DFT results

Formula & Symmetry & Method & Result \\
\hline
Mg$_{5}$Sn$_{2}$ & No. 12 & GAM & volume of the conventional unit cell (14 atoms) 320.4 Å³ \\
Nb$_{2}$AsP & No. 44 & AM05 & unit cell volume 131.0 Å³; number of formula units Z 2; volume per atom 16.37 Å³ \\
SrCaYRuO$_{6}$ & No. 4 & r2SCAN meta-GGA & unit-cell volume (Z = 2) 264.4 Å³ \\
K12SiTe3F10 & Cmmm & HSE06 hybrid DFT & unit cell volume 1253 Å³; number of formula units Z 2 \\
Ca$_{2}$HfZrSb$_{3}$P & No. 6 & PET-MAD-S 1.6 (machine-learned potential) & volume of the unit cell 209.3 Å³; number of formula units Z 1 \\
AcAlTe2 & P21/m & PET-OMat-S (machine-learned potential) & cell volume V 252.9 Å³; number of atoms in the cell 8 \\
InGa$_{5}$B$_{2}$P$_{8}$ & No. 160 & HISS+SOC & cell volume V (hexagonal axes) 885.1 Å³; number of atoms in the cell 48; volume per atom 18.44 Å³ \\
CdHg$_{2}$ZnS$_{2}$Se$_{2}$ & No. 25 & Stillinger-Weber (force field) & cell volume 200.8 Å³; number of atoms in the cell 8; volume per atom 25.10 Å³ \\
AlW & Cmmm & DFT (PBEsol) & unit cell volume 60.30 Å³; number of formula units Z 2; volume per atom 15.07 Å³ \\
CdHgTe2 & P-4m2 & Stillinger-Weber (force field) & volume of the unit cell (4 atoms) 135.4 Å³; volume per atom 33.84 Å³ \\
ZrCo$_{5}$ & No. 216 & DFT-LDA & volume of the unit cell 280.6 Å³; number of atoms in the cell 24 \\
Ag$_{5}$BiCl$_{12}$ & No. 2 & r2SCAN+rVV10 & volume of the conventional unit cell (Z = 1) 446.9 Å³ \\
CuCo$_{2}$S$_{4}$ & No. 227 & r2SCAN meta-GGA & volume of the conventional unit cell (56 atoms) 837.8 Å³ \\
MgSnSTe & Amm2 & DFT (PBEsol) & conventional cell volume 207.6 Å³; number of atoms in the cell 8; volume per atom 25.95 Å³ \\
HgBiSb & No. 156 & DFT (PBEsol) & unit cell volume 87.27 Å³; number of atoms in the cell 3; volume per atom 29.09 Å³ \\
Fe$_{10}$V$_{9}$O$_{30}$ & No. 1 & r2SCAN+U & cell volume V (Z = 1) 503.7 Å³; volume per atom 10.28 Å³ \\
NaLuS$_{2}$ & No. 166 & OFR2 & cell volume (hexagonal axes) 252.4 Å³; number of formula units Z 3; volume per atom 21.03 Å³ \\
LiV$_{2}$F$_{6}$ & No. 149 & r2SCAN+U & volume of the conventional unit cell 98.64 Å³; number of atoms in the cell 9 \\
Cs2TlYbF6 & Fm-3m & r2SCAN meta-GGA & conventional cell volume 879.6 Å³; number of atoms in the cell 40 \\
Ba$_{2}$FeUO$_{6}$ & No. 225 & r2SCAN+U & volume of the unit cell 588.8 Å³; number of formula units Z 4 \\
Ag$_{2}$Ga$_{3}$ & No. 15 & r2SCAN meta-GGA & conventional cell volume 368.2 Å³; number of formula units Z 4 \\
Mn$_{3}$Co$_{2}$Ni & No. 123 & SevenNet-l3i5 (machine-learned potential) & unit cell volume 72.68 Å³; number of formula units Z 1 \\
W$_{2}$VCo$_{2}$Si$_{4}$ & No. 156 & r2SCAN meta-GGA & cell volume 129.7 Å³; number of atoms in the cell 9 \\
CuAu-ordered GaAs$_{0.5}$P$_{0.5}$ & - & GFN1-xTB (tight binding) & unit cell volume (4 atoms) 92.71 Å³ \\